Computed values

Crystal  Space group  System  Theory  Result  experimental value
Mo  Im-3m  -  LDA  longitudinal velocity of sound 6.64 km s⁻¹; transverse elastic wave velocity 3.49 km s⁻¹; TD 469 K  longitudinal speed of sound = 6.47 km/s (bcc, polycrystal), transverse speed of sound = 3500 m/s, or 3.5 km/s (polycrystal), Debye temperature = 459 K
SrAg2Al2  Cmme, #67  substitutional Ge on the Al site (4-fold site), substituted fraction x = 1/12  optB88-vdW  density of states N(E) averaged over approximately EF ± 0.4 eV 0.474 states/eV per atom  -
TiAgZnIn  P4mm, #99  -  GGA-PBEsol  stiffness matrix element C13 91.41 GPa; stiffness matrix element C33 139.7 GPa; stiffness matrix element C44 59.78 GPa; intraband plasma frequency ωp (isotropic average) 4.141 eV; Drude plasma frequency for light polarized in the basal plane 4.300 eV; c-axis Drude plasma frequency 3.803 eV  -
spinel CdGa2O4  Fd-3m  -  r2SCAN shifted to the HSE06 gap  direct absorption edge (α = 10 μm⁻¹) 4.26 eV; absorption coefficient at 589 nm from direct transitions 0.00 per μm; ideal solar conversion efficiency of a 0.5 micron thick PV cell without phonon-assisted absorption 1.2 %  -